Simulation summary

We ran HSE on monoclinic Rb<sub>2</sub>K<sub>4</sub>O<sub>3</sub> in C2/m, No. 12 and found that its magnetic moment is 0.00 Bohr magnetons per atom.

We ran GGA-PBE on BeIn2O4 in Fd-3m and found that its magnetic moment is 0.00 Bohr magnetons per atom.

We ran r2SCAN+U on SrMnOF4 in P21 (remark: the magnetic order is undecided) and found that its magnetic moment is 0.43 Bohr magnetons per atom.

We ran r²SCAN on hexagonal Sr<sub>2</sub>Mg<sub>3</sub>Al in P6<sub>3</sub>/mmc, No. 194 and found that its magnetic moment is 0.00 Bohr magnetons per atom.

When monoclinic NaLiI<sub>3</sub> in C2/m, No. 12 is calculated with r2SCAN+rVV10, the magnetic moment is 0.00 Bohr magnetons per atom.

When orthorhombic MgHgF<sub>4</sub> in Cmmm, No. 65 is calculated with r²SCAN, the magnetic moment is 0.00 Bohr magnetons per atom.

When monoclinic TlLaSe<sub>3</sub> in P2<sub>1</sub>/m, No. 11 is calculated with r2SCAN+rVV10, the magnetic moment is 0.00 Bohr magnetons per atom.

We ran r²SCAN on orthorhombic Ac<sub>3</sub>GaO<sub>6</sub> in Cmc2<sub>1</sub>, No. 36 and found that its magnetic moment is 0.00 Bohr magnetons per atom.

When RuAs in Pnma is calculated with r2SCAN+rVV10, the magnetic moment is 0.00 Bohr magnetons per atom.

When cubic PdAl<sub>2</sub> in Fm-3m, No. 225 is calculated with r2SCAN+rVV10, the magnetic moment is 0.00 Bohr magnetons per atom.

We ran r²SCAN on CaCo2B2 in Pnma and found that its magnetic moment is 0.00 Bohr magnetons per atom.

When cubic ScTi<sub>3</sub>Fe<sub>8</sub>Si<sub>4</sub> in Pm-3m, No. 221 is calculated with r²SCAN (remark: the magnetic order is undecided), the magnetic moment is 0.04 Bohr magnetons per atom.

We ran r2SCAN+rVV10 on trigonal PbThI<sub>6</sub> in P-31c, No. 163 and found that its magnetic moment is 0.00 Bohr magnetons per atom.

We ran r2SCAN+rVV10 on orthorhombic PaUO<sub>5</sub> in Ima2, No. 46 (remark: the magnetic order is undecided) and found that its magnetic moment is 0.14 Bohr magnetons per atom.

When triclinic K<sub>6</sub>Ni<sub>5</sub>Mn<sub>6</sub>O<sub>23</sub> in P1, No. 1 is calculated with r2SCAN+U (remark: the magnetic order is undecided), the magnetic moment is 0.35 Bohr magnetons per atom.

We ran r2SCAN+rVV10 on monoclinic Eu(OH)<sub>2</sub>Br in P2<sub>1</sub>/m, No. 11 (remark: the magnetic order is undecided) and found that its magnetic moment is 1.00 Bohr magnetons per atom.